Simulation summary

- TiGeSi [Fdd2]: r2SCAN meta-GGA E_above_hull 97 meV atom⁻¹, E_coh 4.84 eV/atom, density of states at the Fermi energy 0.36 per eV per atom, band-structure Sommerfeld coefficient γ_band 2.55 mJ/(mol K²), D_calc 5.53 g/cc
- Ti3AlB4 [Pmmm]: r2SCAN meta-GGA E_above_hull 38 meV atom⁻¹, E_coh 6.21 eV/atom, density of states at the Fermi energy 0.35 per eV per atom, band-structure Sommerfeld coefficient γ_band 6.56 mJ/(mol K²), D_calc 4.33 g/cc
- YAu2Si2 [P4/nmm]: r2SCAN meta-GGA E_above_hull 59 meV atom⁻¹, E_coh 4.61 eV/atom, density of states at the Fermi energy 0.28 per eV per atom, band-structure Sommerfeld coefficient γ_band 3.30 mJ/(mol K²), D_calc 9.64 g/cc, E_form (SOC) -0.580 eV/atom
- Ag3GaAl3 [P63/m]: r2SCAN meta-GGA E_above_hull 95 meV atom⁻¹, E_coh 3.12 eV/atom, density of states at the Fermi energy 0.35 per eV per atom, band-structure Sommerfeld coefficient γ_band 5.74 mJ/(mol K²), D_calc 6.75 g/cc
- μ-Nb7Ni6: r2SCAN meta-GGA vibrational contribution to the entropy at 50 K 23 J/(mol K), vibrational contribution to the entropy at 100 K 112 J/(mol K), vibrational contribution to the entropy at 200 K 280 J/(mol K), vibrational contribution to the entropy at 298 K 396 J/(mol K), vibrational contribution to the entropy at 600 K 615 J/(mol K), vibrational contribution to the entropy at 1000 K 779 J/(mol K)
- Ba7Cd2Zn4Hf4O21 [I-4m2]: r²SCAN, harmonic high-to-low edge ratio of the lowest-lying vibrational band gap at the r2SCAN level (1 if no gap opens) 1.03, r2SCAN zero-point vibrational energy 51.0 meV atom⁻¹, r²SCAN-calculated S_vib at 298 K 1015 J/(mol K)
- BaV(SO4)2 [R-3]: r²SCAN+U isochoric molar heat capacity at 50 K 41 J/(mol K), isochoric molar heat capacity at 100 K 96 J/(mol K), isochoric molar heat capacity at 200 K 158 J/(mol K), isochoric molar heat capacity at 298 K 197 J/(mol K), isochoric molar heat capacity at 600 K 258 J/(mol K), isochoric molar heat capacity at 1000 K 282 J/(mol K)
- Hf6Ga2B [P-62m]: r2SCAN meta-GGA E_above_hull 27 meV atom⁻¹, E_coh 6.02 eV/atom, density of states at the Fermi energy 0.73 per eV per atom, band-structure Sommerfeld coefficient γ_band 15.39 mJ/(mol K²), D_calc 12.16 g/cc, E_form (SOC) -0.465 eV/atom